{"formula": "Li₄CaB₂O₆", "sg": "Pnnm", "case": "Na-for-Ca substitution", "xc": "HSE06", "remark": "further charges may be stable", "(1-/0) charge transition level above the VBM [eV]": 0.73, "(1-/0) charge transition level below the CBM [eV]": 5.95}
{"formula": "sulvanite NbCu₃Te₄", "sg": "P-43m", "xc": "r²SCAN+rVV10", "ρ [g cm⁻³]": 6.20, "cohesive energy E_c [eV atom⁻¹]": 3.73, "D(E_F) [per eV per atom]": 0.086}
{"formula": "Mn-Ni-Cu compound MnNiCu₂", "sg": "P4/mmm", "xc": "r2SCAN", "reflectivity (450 nm) [%]": 60, "reflectivity (550 nm) [%]": 60, "reflectivity (633 nm) [%]": 62, "reflectivity (650 nm) [%]": 62}
{"formula": "Hg₂GeSiP₄", "sg": "I-4", "case": "at 600 K", "xc": "r2SCAN", "κ_ph [W/mK]": 1.1, "k_L (no isotope scattering) [W/mK]": 1.1, "lattice contribution to the thermal conductivity with 100 nm grains [W/mK]": 0.78, "lattice thermal diffusivity (D_lat) [mm²/s]": 0.62, "volumetric specific heat at constant volume [MJ/(m³ K)]": 1.84, "heat-capacity-weighted mean anharmonic linewidth relative to frequency (%)": 3.0}
{"formula": "CuPO₃", "sg": "P2₁2₁2₁", "xc": "r2SCAN", "modulus of rigidity [GPa]": 9, "elastic modulus [GPa]": 22}
{"formula": "BeCdSn2As4", "sg": "I-4", "case": "Li on Be's site", "xc": "HSE06", "(1-/0) charge transition level above the VBM [eV]": 0.02, "(1-/0) charge transition level below the CBM [eV]": 0.81}
{"formula": "Cu-Ag compound Cu₅Ag₄", "sg": "I4/mmm", "xc": "r2SCAN", "volume-normalised absorption cross-section of a small spherical particle in water over 400–700 nm [μm²/μm³]": 30, "volume-normalised absorption cross-section of a small spherical particle in water over 700–1350 nm [μm²/μm³]": 1.0}
{"formula": "zinc-blende boron nitride", "case": "interstitial Sb (Sbᵢ) diffusion, triply positive", "xc": "RPA+ on r²SCAN's orbitals", "remark": "r2SCAN's barrier changed by -0.38 eV from the smaller supercell to the larger, so it may not be converged in the cell's size; this method missed its lab check", "migration barrier in all three dimensions [eV]": 6.30}
{"formula": "Gd2VO4(AsO4)", "sg": "I-4m2", "case": "155Gd Mössbauer spectrum", "xc": "r2SCAN", "average isomer shift relative to the SmPd₃ source [mm/s]": 0.59}
{"formula": "thallium zirconium fluoride (Tl₂ZrF₆)", "sg": "P-3m1", "case": "+2% biaxial strain in the (0001) plane", "xc": "HSE06+BSE", "binding energy of the first direct exciton [eV]": 0.826, "excitation energy of the lowest-lying bright excitonic state [eV]": 5.446, "BSE refractive index at 589 nm": 1.907}
{"formula": "Te substituting for Si at the Sc₃Si₅(11-20)/Si(001) interface", "case": "0.56×10¹⁴ per cm²", "xc": "r2SCAN", "remark": "an idealized interface; this method failed its lab check", "segregation energy from bulk Si [eV]": -2.75, "E(solute at interface) − E(solute in bulk Sc₃Si₅) [eV]": -0.36, "n-SBH shift relative to the undoped interface [eV]": 0.00}
{"formula": "In₅AsSb₄", "sg": "Cm", "xc": "r2SCAN", "average volume per atom [Å³ per atom]": 34}
{"formula": "hafnium niobium fluoride (HfNbF₆)", "sg": "Fm-3m", "xc": "SevenNet-0 (machine-learned potential)", "average volume per atom [Å³ per atom]": 19}
{"formula": "Al₂Ir₂FeMnTa₂", "sg": "P-4m2", "xc": "LDA", "c13 [GPa]": 201.9, "c33 [GPa]": 381.1, "c44 [GPa]": 126.5, "maximum spin magnetic moment on a single atom [μ_B]": 1.063, "E_MCA (positive: easy axis, negative: easy plane) [meV per atom]": -0.034, "magnetocrystalline anisotropy constant K (K > 0 for an easy axis) [MJ/m³]": -0.405}
{"formula": "zirconium nitride (Zr₃N₂)", "sg": "R-3m", "case": "-2.4% uniaxial strain along [1-100]", "xc": "LDA", "density of states N(E) averaged over approximately E_F ± 0.2 eV [states/eV per atom]": 0.484}
{"formula": "KSrBe₂B₂O₆F", "sg": "P6₃/m", "case": "at 300 K", "xc": "r2SCAN", "50% thermal conductivity accumulation frequency [cm^-1]": 118, "90% thermal conductivity accumulation frequency [cm^-1]": 592}
{"formula": "TaCN₃", "sg": "P6₃/m", "xc": "r²SCAN+rVV10", "ρ [g cm⁻³]": 7.35, "energy above the convex hull of competing phases [meV per atom]": 93, "cohesive energy E_c [eV atom⁻¹]": 6.71}
{"formula": "molybdenum rhodium boride (Mo₃RhB₃)", "sg": "Cmcm", "case": "neutral vacancy on the Rh sublattice, Rh-rich", "xc": "r2SCAN", "energy of formation [eV]": 1.8}
{"formula": "barium lead chromium oxide (BaPbCr₂O₅)", "sg": "P-1", "xc": "r²SCAN+U", "ΔH_f [eV atom⁻¹]": -2.3}
{"formula": "AlGaMgSiN₄", "sg": "I-4", "case": "temperature: 300", "xc": "HSE06", "lattice thermal conductivity along the most conductive direction at room temperature from the Boltzmann transport equation with HSE06 [W/mK]": 71.70, "directionally averaged lattice thermal conductivity κ_L of the isotopically pure crystal at room temperature from the HSE06 phonon BTE [W/mK]": 74.42, "fractional four-phonon scattering rate Γ_4/Γ_tot of heat-carrying phonons at room temperature from the HSE06 Boltzmann transport equation (BTE) [%]": 1.5, "Λ at κ_cum/κ_L = 0.5 (HSE06 phonon BTE, 300 K) [nm]": 240.8, "300 K lattice thermal conductivity (LTC) along a from the Peierls–Boltzmann equation using HSE06 [W/mK]": 71.70, "BTE-calculated LTC along the b axis at room temperature using HSE06 [W/mK]": 71.70}
{"formula": "NaFe₂HP₂O₈", "sg": "P-1", "case": "at 300 K", "xc": "r²SCAN+U", "50% thermal conductivity accumulation frequency [cm^-1]": 38, "90% thermal conductivity accumulation frequency [cm^-1]": 130}
{"formula": "cobalt palladium oxide (Co₂Pd₂O₇)", "sg": "Fd-3m", "xc": "r²SCAN+U", "ε″ (interband, 0.5 eV)": 24, "ε″ (interband, 0.75 eV)": 15, "ε″ (interband, 1 eV)": 9.6, "ε″ (interband, 1.25 eV)": 7.0, "ε″ (interband, 1.5 eV)": 4.6, "ε″ (interband, 2 eV)": 3.6}
{"formula": "LaFeAl11", "sg": "C2/m", "xc": "r2SCAN", "(ρλ)_max (worst transport axis) [×10⁻¹⁶ Ω m²]": 28.1}
{"formula": "lithium thorium arsenide (Li₂ThAs₂)", "sg": "P-3m1", "xc": "TASK", "theoretical E_g^dir − E_g (TASK) [eV]": 0.24}
{"formula": "alpha-KGdW", "xc": "r2SCAN", "VBM offset between the two spin channels [eV]": 0.01, "spin splitting between the conduction band edges [eV]": 0.00}
{"formula": "MoNa₄O₂N₂", "sg": "P-1", "xc": "r2SCAN", "hole eff. mass (3° from [1−10]) [m₀]": 2.6, "hole eff. mass (10° from [110]) [m₀]": 16}
{"formula": "Co3NiSi8", "sg": "Pm-3m", "case": "Co 2p core level, reference: CoTe2, in space group 164", "xc": "r2SCAN", "binding energy below the Fermi energy [eV]": 778.61, "shift in binding energy [eV]": 0.55, "initial-state term of the binding energy shift ΔE_B [eV]": 0.41, "screening contribution to the core-level shift [eV]": 0.14}
{"formula": "potassium platinum sulfide (KPt₂S₃)", "sg": "R-3m", "case": "Br-for-S substitution", "xc": "r²SCAN with HSE06 band edges", "(0/1+) charge transition level above the VBM [eV]": 1.20, "(0/1+) charge transition level below the CBM [eV]": 0.92, "(1-/0) charge transition level above the VBM [eV]": 1.83, "(1-/0) charge transition level below the CBM [eV]": 0.29}
{"formula": "Au/InGaP₂(110) Schottky junction", "xc": "r2SCAN", "energy per unit interface area [J/m²]": 0.48}
{"formula": "Zr-Fe-Ru compound Zr₂FeRu", "sg": "Fm-3m", "xc": "r²SCAN + spin-orbit coupling", "m_L(Ru) with spins along the c direction [μ_B]": 0.004, "ruthenium orbital moment m_orb for S ∥ a [μ_B]": 0.003}
{"formula": "AsTeS", "sg": "C2/m", "xc": "PBEsol", "remark": "doubtful", "orientationally averaged electronic relative permittivity ε_r,∞": 19.63, "isotropically averaged refractive index n(λ → ∞)": 4.430}
{"formula": "Sc-Ni-Ru-Zn compound Sc₄NiRu₂Zn", "sg": "R-3m", "xc": "r2SCAN", "intraband plasma frequency [eV]": 4.40, "RMS Fermi velocity [×10⁵ m/s]": 4.69, "λ × ρ_0 [×10⁻¹⁶ Ω m²]": 12.6, "ω_p,min [eV]": 4.37, "maximum Drude plasma frequency [eV]": 4.42, "resistivity–mean free path product along the best axis [×10⁻¹⁶ Ω m²]": 12.5}